r2SCAN predicts that V2Mo2C3 (space group C2/m) has an interband imaginary permittivity ε″ at 0.5 eV of 66, an interband imaginary permittivity ε″ at 0.75 eV of 54, an interband imaginary permittivity ε″ at 1 eV of 53, an interband imaginary permittivity ε″ at 1.25 eV of 37, an interband imaginary permittivity ε″ at 1.5 eV of 30 and an interband imaginary permittivity ε″ at 2 eV of 21. HSE06 predicts that CaFe2Al2C (space group P4/mmm) has a calculated band gap Eg of 0.0 eV. r2SCAN gives ZrNbHgC (space group P-3m1) a magnitude of the Nb quadrupole coupling constant of 35.1 MHz and a highest pure quadrupole resonance frequency of niobium of 5.85 MHz. r2SCAN predicts that La3Y13O24 (space group P1) has a CBM effective mass of 0.65 m_0. HSE06 gives C14H20N2O (space group P-1) a calculated smallest direct gap of 5.33 eV and a calculated energy gap including spin-orbit interaction of 5.23 eV. PBEsol gives Mg2Ge2As3P (space group C2) a longitudinal wave velocity of the polycrystalline aggregate of 4.921 km s⁻¹, an aggregate shear-wave velocity VS of 2.584 km s⁻¹ and a Debye temperature from elastic wave velocities of 298.6 K. r2SCAN+U gives KMn(SO4)2 (space group C2/m) an average on-site plus induced spin moment μs per Mn of 4 μ_B. r2SCAN+rVV10 predicts that NaLiGe2Br6 (space group C2/c) has a mean atomic volume of 29 A^3/atom. HSE06 gives a (100) slab of Ta7Nb (space group I4/mmm) (d_slab = 11.6 Å) a N(E) within ~0.2 eV of EF of 0.994 states/eV per atom. r2SCAN gives La2Pt4ZnSi3 (space group P-4m2) a ratio of absorption cross-section to particle volume for a small sphere suspended in water at wavelengths of 400 to 700 nm of 21 μm²/μm³ and a ratio of absorption cross-section to particle volume for a small sphere suspended in water at wavelengths of 700 to 1350 nm of 7.1 μm²/μm³. PBEsol predicts that HfFeIr2Co2Al2 (space group P-4m2) has a N(E) within ~0.2 eV of EF of 0.722 states/eV per atom, a spin polarization P close to the Fermi level of -37.96 % and a highest spin moment of any atom of 2.879 μ_B. HSE06+SOC predicts that holes in AlAsO4 (space group I-4) (remark: The holes are so heavy that they may hop rather than move in bands, which the calculation assumes) has a S at carrier concentration 1e+18 cm⁻³ and T = 300 K of 892 μV K⁻¹, a S at carrier concentration 1e+19 cm⁻³ and T = 300 K of 693 μV K⁻¹, a S at carrier concentration 1e+20 cm⁻³ and T = 300 K of 495 μV K⁻¹ and a S at carrier concentration 1e+21 cm⁻³ and T = 300 K of 297 μV K⁻¹. r2SCAN gives Zr12IrIn3 (space group P4/mmm) a shortest Zr–Ir bond length of 2.93 Å, a shortest Zr–Zr bond length of 2.93 Å and a shortest Zr–In bond length of 3.15 Å. r2SCAN gives AgPdF3 (space group P2_1/m) a mean atoms-in-molecules (AIM) charge on Ag of 0.77 e, a mean atoms-in-molecules (AIM) charge on Pd of 1.12 e and a mean atoms-in-molecules (AIM) charge on F of -0.63 e. HSE06+SOC predicts that p-type transport in BaSe2F10 (space group C2/c) has a S at carrier concentration 1e+18 cm⁻³ and T = 600 K of 799 μV K⁻¹, a S at carrier concentration 1e+19 cm⁻³ and T = 600 K of 601 μV K⁻¹, a S at carrier concentration 1e+20 cm⁻³ and T = 600 K of 402 μV K⁻¹ and a S at carrier concentration 1e+21 cm⁻³ and T = 600 K of 201 μV K⁻¹. r2SCAN+SOC predicts that In2Te2S (space group Imm2) has an intrinsic carrier concentration at 900 K of 1.1e+16 cm^-3. HSE06 predicts that BaDyFe4O7 (space group P1) (remark: 4f levels left out) has a calculated smallest direct gap of 2.23 eV. HSE06+SOC predicts that conduction electrons in ZrCuSiAs-type LaZnAsO (space group P4/nmm) has a (S²σ/τ)_max at T = 600 K subject to abs(S) ≥ 100 μV/K of 8.3 ×10¹⁰ W/(m K² s) and a (S²σ/τ)_max at T = 900 K subject to abs(S) ≥ 100 μV/K of 18 ×10¹⁰ W/(m K² s). r2SCAN gives MgPdPt4Sb (space group P4/mmm) a ρ(300 K) of 10 μΩ cm. r2SCAN+SOC gives SnGe2S6 (space group C2/c) a spin splitting ΔEVB of 0.00 meV, a spin-splitting parameter α of the valence band of 0.00 eV Å, a conduction-band spin splitting of 0.00 meV and a spin-splitting strength α in the conduction band of 0.00 eV Å. LAK gives 3R-AgAlO2 ((0001) plane strained biaxially by +0.5%) a total energy per atom referenced to zero strain of 0.534 meV per atom and a half-trace of the in-plane stress tensor (compression negative) of 1.842 GPa. r2SCAN gives Bi2CmO4I (space group P4/mmm) a total moment μ_tot of 0.00 μB per formula unit. MACE-MPA-0 (machine-learned potential) predicts that Al2Tl2SSe3 (space group P3m1) has a mean atomic volume of 24 A^3/atom. HSE06 gives H in an interstitial position complexed with Mg substituting for Al in AlN a metastable trap level Et − Ev (0/-) of 5.12 eV, a metastable trap depth Ec − Et (0/-) of 0.48 eV, a metastable trap level Et − Ev (-/2-) of 2.90 eV and a metastable trap depth Ec − Et (-/2-) of 2.69 eV. PET-OMAD-S (machine-learned potential) predicts that In4HgS3 (space group P2/c) has a ΔHf of -0.4 eV atom⁻¹. r2SCAN+rVV10 gives the LiPd (0001)/Ba2ZrS4 (001) interface (remark: this method failed a lab check: work of separation) a work of interfacial separation of 1.04 J/m². r2SCAN gives Ti2WGa (space group Fm-3m) a bulk modulus K of 170 GPa. HSE06 predicts that F substituting for O (site 1 of 6) in TaNbO5 (space group C2) (1 in 30) has a cell length a of 12.86 Å, a unit-cell parameter b of 4.896 Å, a lattice constant c of 5.554 Å, a mean distance between the dopant and its 3 nearest neighbours of 2.213 Å and a per-atom volume change ΔV/V0 of 0.965 %. r2SCAN gives La2Ir2Ge2C (space group C2/m) a bare Drude plasma energy of 3.07 eV, a lowest principal unscreened plasma frequency of 2.36 eV, a lowest plasmon energy of 14.95 eV, a total solar absorptance of an opaque surface of 52 %, a visible light transmittance of a 10 nm film of 28 % and a hyperbolic bandwidth of 0.00 eV. r2SCAN+U gives CoPdPt2O6 (space group Cmmm) an EFG tensor eigenvalue Vzz for Co of 8.21 ×10²¹ V/m², a quadrupole asymmetry parameter for cobalt of 0.09, a magnitude of the Co quadrupole coupling constant of 83.3 MHz and a highest pure quadrupole resonance frequency of cobalt of 17.8 MHz. r2SCAN gives Sc5Ru2 (space group C2/c) a position of the reflectivity dip of 630 nm and a reflectance at the local minimum of the reflection spectrum of 51 %. r2SCAN gives Hf2GaAl3 (space group R-3m) a Drude plasma frequency of 2.20 eV, a root mean square (RMS) electron velocity on the Fermi surface of 3.72 ×10⁵ m/s, an electrical resistivity times electron MFP of 43.0 ×10⁻¹⁶ Ω m², a ħω_p,min of 2.12 eV, a max. plasma freq. of 2.35 eV and a ρ × λ (best axis) of 39.7 ×10⁻¹⁶ Ω m².